Calculated properties

Ti4Ru3Pt [Pmmm] | DFT (r2SCAN) | modulus of elasticity in shear 80.3 GPa | E 215 GPa | Poisson's coefficient ν 0.34 | ρ_calc 9.74 g/cc | bulk modulus under hydrostatic loading 222 GPa | A^U 0.10
IrCo3La2Si4 [P-4m2, tetragonal] | DFT (r2SCAN) | modulus of elasticity in shear 85.9 GPa | E 210 GPa | Poisson's coefficient ν 0.22 | ρ_calc 7.62 g/cc | bulk modulus under hydrostatic loading 122 GPa | A^U 0.67